Simulation summary

r²SCAN predicts that Ba6Ga5N (R-3c) has a net magnetic moment of 0.0 μB/atom.
Measurements on unstrained Sc2O3 (cubic, Ia-3) find a band gap of 6.0 eV. GGA-PBEsol gives Sc2O3 (Pbca) (+3.6% biaxial strain in the (100) plane, other dimensions held) a theoretical band gap of 3.8 eV.
r2SCAN+rVV10 predicts that a monoclinic HfS₃(101) slab (P2₁/m) (top layer S, then S and HfS, from the bulk band edges) has a surface electron affinity of 4.6 eV.
r2SCAN+SOC gives tetragonal In₂Sb₄SnZn (I-42m) (remark: The undoped crystal's own electrons and holes change the coefficient by 10 μV/K or more up to 10¹⁹ per cm³ at 300 K, up to 10¹⁹ at 600 K and up to 10²⁰ at 900 K, and the second set's often at heavier doping and lower temperature too. Those values, of which some even have their sign reversed, hang on the gap, and on giving electrons and holes the same relaxation time. r2SCAN usually makes a gap too narrow. HSE06 gives these bands a gap of 0.22 eV) a undoped Seebeck coefficient (a, 300 K) of -87 μV/K, a undoped Seebeck coefficient (a, 600 K) of -106 μV/K, a undoped Seebeck coefficient (a, 900 K) of -101 μV/K, a undoped Seebeck coefficient (c, 300 K) of -78 μV/K, a undoped Seebeck coefficient (c, 600 K) of -80 μV/K and a undoped Seebeck coefficient (c, 900 K) of -60 μV/K.
HSE predicts that FrPb(CO3)F (P-6m2) has a theoretical least direct gap of 5.10 eV, a theoretical band gap with spin-orbit coupling of 4.04 eV and a theoretical least direct gap with spin-orbit coupling of 4.04 eV.
Experiment gives Ga2O3 (β, monoclinic, C2/m) a formation enthalpy of -1089.1 kJ/mol. GGA-PBEsol gives Ga2O3 (R3m) a formation energy of -1.9 eV/atom.
r²SCAN gives the Ti 2p XPS peak of hexagonal STi (P-6m2) (reference: titanium, in space group 194) a binding energy from the Fermi level of 454.33 eV, a binding energy shift of 0.53 eV, an initial state part of the shift of 0.54 eV and a screening part of the shift of -0.01 eV.
DD-RSH-CAM predicts that a carbon-on-phosphorus substitution in monoclinic CdPSbSn (Cc) has a transition level above valence band (0/-1) of 0.02 eV and a transition level below conduction band (0/-1) of 0.56 eV.